Calculated properties

When Au2Mg3Sr (P6/mmm, hexagonal) is calculated with r2SCAN, the volume of the conventional unit cell is 416.9 Å³, the number of formula units Z is 3 and the volume per atom is 23.16 Å³. When Ag3NaO24Ru2S6 (C2/m, monoclinic) is calculated with r2SCAN, the volume of the conventional unit cell (72 atoms) is 933.1 Å³ and the volume per atom is 12.96 Å³. When Rb3FeCl5 (Cmcm) is calculated with r2SCAN+U+rVV10, the volume of the conventional unit cell is 999.4 Å³, the number of formula units Z is 4 and the volume per atom is 27.76 Å³. When ordered ZnTe0.5S0.5 (P-4m2, tetragonal) is calculated with PET-OMat-S (machine-learned potential), the volume of the conventional unit cell is 98.73 Å³ and the number of atoms in the cell is 4. We ran r2SCAN on IrMn2Pt9 (P4/mmm, tetragonal) and found that its volume of the conventional unit cell (Z = 1) is 180.1 Å³. When Hf4O20STe3 (Pm, monoclinic) is calculated with SevenNet-l3i5 (machine-learned potential), the volume of the conventional unit cell is 500.8 Å³ and the number of atoms in the cell is 28. We ran r2SCAN on thallium bismuth selenide (I4/mcm, tetragonal) and found that its volume of the conventional unit cell is 490.6 Å³ and its number of atoms in the cell is 16. We ran PBEsol on Al3CoNi (R3m, rhombohedral) and found that its volume of the conventional unit cell (hexagonal axes, 15 atoms) is 199.1 Å³. When Cu3NaS4V (P-43m, cubic) is calculated with r2SCAN, the volume of the conventional unit cell (9 atoms) is 174.4 Å³. When HfMgO6Sr3 (R-3c, rhombohedral) is calculated with r2SCAN, the volume of the conventional unit cell (hexagonal axes) is 953.7 Å³, the number of atoms in the cell is 66 and the volume per atom is 14.45 Å³. When lead metastannate (Imma, orthorhombic) is calculated with PET-OMAD-S+D3(BJ) (machine-learned potential), the volume of the conventional unit cell (20 atoms) is 264.6 Å³ and the volume per atom is 13.23 Å³. When Sr2(O2)F2 (C2/m) is calculated with r2SCAN+rVV10, the volume of the conventional unit cell (12 atoms) is 183.5 Å³. When Ho2O2Sb (I4/mmm, tetragonal) is calculated with PBEsol, the volume of the conventional unit cell (Z = 2) is 190.3 Å³. We ran SevenNet-l3i5 (machine-learned potential) on cubic Mn2RuSn (F-43m, cubic) and found that its volume of the conventional unit cell is 248.0 Å³ and its number of atoms in the cell is 16. We ran PBEsol on AlCdN3Si (P2_1, monoclinic) and found that its volume of the conventional unit cell is 135.8 Å³ and its number of formula units Z is 2. We ran HSE06 on Au3In2Ni3Pd (Cm, monoclinic) and found that its volume of the conventional unit cell (Z = 2) is 277.5 Å³. When Ta10SiGe (C2/m) is calculated with PET-OMat-S (machine-learned potential), the volume of the conventional unit cell is 422.1 Å³, the number of atoms in the cell is 24 and the volume per atom is 17.59 Å³. When NbS8Ta3 (Pmm2, orthorhombic) is calculated with PBE+D3(BJ), the volume of the conventional unit cell is 220.1 Å³ and the number of formula units Z is 1. We ran SevenNet-l3i5 (machine-learned potential) on cadmium aluminum selenide (Fd-3m, cubic) and found that its volume of the conventional unit cell (Z = 8) is 1318 Å³ and its volume per atom is 23.53 Å³. When nichromite (nickel chromite) is calculated with r2SCAN+D3 (remark: D3 may have made this false), the volume of the conventional unit cell is 571.8 Å³ and the number of formula units Z is 8. When As2Fe2O7 (C2/m, monoclinic) is calculated with HSE06 (remark: doubtful: it relaxed to a cell whose proportions differ from the given one's by over 8%), the volume of the conventional unit cell (22 atoms) is 269.0 Å³. We ran PBEsol on Ga5La3Ni (P-62m, hexagonal) and found that its volume of the conventional unit cell (9 atoms) is 191.3 Å³ and its volume per atom is 21.25 Å³. When Cl6CsRbSc2 (P6_3/mmc, hexagonal) is calculated with r2SCAN+rVV10, the volume of the conventional unit cell is 540.0 Å³ and the number of formula units Z is 2. We ran PET-MAD-S 1.6 (machine-learned potential) on GaIn3P4 (P-43m, cubic) and found that its volume of the conventional unit cell is 194.0 Å³ and its number of formula units Z is 1.